First-principles data

Mg2Y3Au2AgIn (space group Amm2)
functional: PBEsol
unit-cell volume (Z = 2): 400.2 Å³
volume per atom: 22.23 Å³

SiHS (space group R-3)
functional: r2SCAN
cell volume (hexagonal axes, 54 atoms): 1372 Å³

PbTi2O5 (space group Pmmn)
functional: PBEsol
conventional cell volume (Z = 2): 219.6 Å³

Cu2Ag (space group I4/mmm)
functional: r2SCAN
cell volume V (Z = 6): 241.4 Å³

Ti3Cr2 (space group R-3m)
functional: MACE-MPA-0 (machine-learned potential)
unit cell volume (hexagonal axes, Z = 3): 218.3 Å³

Mo2AuC (space group R-3m)
functional: SOGGA
volume of the conventional unit cell (hexagonal axes, Z = 3): 162.4 Å³

Ba4Ru3O15 (space group Cmc21)
functional: r2SCAN
unit cell volume: 1647 Å³
number of formula units Z: 4
volume per atom: 18.72 Å³

GdKO2 (space group R-3m)
functional: r2SCAN
unit cell volume (hexagonal axes): 234.7 Å³
number of formula units Z: 3

fergusonite yttrium niobate
functional: r2SCAN
volume of the unit cell: 295.4 Å³
number of formula units Z: 4

Ti3Se2 (space group I4/mmm)
functional: r2SCAN+rVV10
unit cell volume: 185.9 Å³
number of atoms in the cell: 10

Ni2Pt5O12 (space group P2/m)
functional: r2SCAN+U
unit cell volume: 231.6 Å³
number of formula units Z: 1
volume per atom: 12.19 Å³

In2PAs (space group R-3m)
functional: r2SCAN
volume of the unit cell (hexagonal axes): 658.6 Å³
number of formula units Z: 6
volume per atom: 27.44 Å³